| crystal | space group | system | functional | remark | result |
|---|---|---|---|---|---|
| Br16 Ca5 Hg1 Pb2 | Cm | - | HSEsol | - | magnetization M 0.0 μ_B/atom |
| Ga1 La1 Te2 | P21/m | I incorporated on the Te sublattice (I_Te), site 2e at 0.7 0.25 0.42 | HSE06 hybrid DFT | - | (+1/0) defect level above the top of the valence band 1.52 eV; (+1/0) defect level below the bottom of the conduction band 0.00 eV |
| At4 Na3 Tl1 | Cmmm | - | r²SCAN+rVV10 | - | effective mass of electrons 0.44 m₀ |
| H4 N2 Yb1 | I41/amd | - | r2SCAN meta-GGA | - | reflectance at a wavelength of 450 nm 7 %; reflectance at a wavelength of 550 nm 11 %; reflectance at a wavelength of 633 nm 12 %; reflectance at a wavelength of 650 nm 12 % |
| Ba1 Ga2 Se4 | I422 | - | r²SCAN+rVV10 | - | average Bader volume of Ba 27.8 Å3; average Bader volume of Ga 13.8 Å3; average Bader volume of Se 35.2 Å3 |
| Ag2Sb2S5 | P-1 | - | r2SCAN meta-GGA | - | bulk modulus K 28 GPa |
| C4 Hf4 N1 Zr1 | C2/m | - | r2SCAN meta-GGA | - | magnetization M 0.0 μ_B/atom |
| Li2La3In4 | C2/m | - | r2SCAN meta-GGA | - | occupation n_5d per La atom 2.2; occupied La 5d band centre relative to EF -1.66 eV; occupation n_4f per La atom 0.1; occupied La 4f band centre relative to EF -1.06 eV; occupation n_5s per In atom 1.2; occupied In 5s band centre relative to EF -5.47 eV |
| Sc4As2Se3 | C2/m | +3% uniaxial strain along [010] | MACE-MPA-0+D3(BJ) (machine-learned potential) | - | strain-induced change in total energy 5.221 meV per atom; σ (uniaxial, tension positive) 2.590 GPa |
| ZnGa2Se4 | P-42m | interstitial H, in the growth that favours it most | r²SCAN with HSE06 band edges | - | defect formation energy ΔHD,q (q = +1, EF = EV) 0.24 eV; defect formation energy ΔHD,q (q = -1, EF = EV) 3.83 eV |
| Ba3 O9 W2 | R-3c | N incorporated on the O sublattice (N_O), site 36f at -0.0 0.16 0.09 | r²SCAN with HSE06 band edges | further charges may be stable | FWHM at room temperature of the luminescence from electron capture by a centre of charge 0 0.69 eV |
| Ce1 Hf3 O8 | P1 | - | r2SCAN meta-GGA | - | stiffness coefficient c44 73.8 GPa; stiffness coefficient c55 104 GPa; stiffness coefficient c66 82.3 GPa; stiffness coefficient c14 6.4 GPa; stiffness coefficient c15 21.0 GPa; stiffness coefficient c16 3.2 GPa |
| Ba2Au3Sb | Fmmm | - | r2SCAN meta-GGA | - | DOS(EF) (with SOC) 0.34 per eV per atom |
| ABW-type RbAlSiO4 | - | B incorporated on the Si sublattice (B_Si) | r²SCAN with HSE06 band edges | further charges may be stable | unpaired-electron count n_unp at a net charge of 0 1; unpaired-electron count n_unp at a net charge of -1 0.00 |
| MnFe2GaN | C2/m | - | r2SCAN meta-GGA | - | Vzz at the Ga nucleus -2.11 ×10²¹ V/m²; ηQ(Ga) 0.97; Ga quadrupolar coupling constant CQ (absolute value) 8.74 MHz; highest ν_NQR(Ga) 5.01 MHz; Vzz at the N nucleus -0.83 ×10²¹ V/m²; ηQ(N) 0.93 |
| B2 Ba1 O6 Y1 | R-3 | - | r2SCAN meta-GGA | - | stiffness coefficient c15 -7.8 GPa |
| MgPb2ZnTe4 | R3m | - | DFT-LDA | doubtful: it includes the strain energy of another functional's geometry | formation enthalpy -0.3 eV per atom |
| LaMn2GeSi | I4mm | no spin | r2SCAN meta-GGA | - | theoretical band gap 0.0 eV |
| Ga1 Sc1 Zn2 | P4/mmm | - | HSE06 hybrid DFT | - | DOS near EF (about ±0.2 eV) 0.455 states/eV per atom; average Fermi velocity 7.088 10⁵ m/s |
| film of hexagonal C(0001) on rhombohedral Ga2O3(0001) | - | - | r²SCAN+rVV10 | this method failed a lab check: work of separation | interface separation energy 0.483 J m-2 |
| AcRuGe | P4/nmm | (001) surface | r2SCAN meta-GGA | - | surface formation energy 0.4 J m-2 |
| Cu2InAl3 | P-4m2 | - | r2SCAN meta-GGA | - | real part of the relative permittivity at 633 nm 3.3; imaginary dielectric function ε2(633 nm) 9.2 |
| Pnma PtSi(100) on Pmc21 AlInN2(100) [wurtzite (11-20)], fit 2 | - | - | r²SCAN+rVV10 | this method failed a lab check: work of separation | interface separation energy 3.14 J m-2 |
| LaPt2SnSi | P4/nmm | - | r2SCAN meta-GGA | - | Vzz at the La nucleus 7.64 ×10²¹ V/m²; ηQ(La) 0.00; La quadrupolar coupling constant CQ (absolute value) 38.1 MHz; highest ν_NQR(La) 8.16 MHz; Vzz at the Sn nucleus -13.3 ×10²¹ V/m²; ηQ(Sn) 0.00 |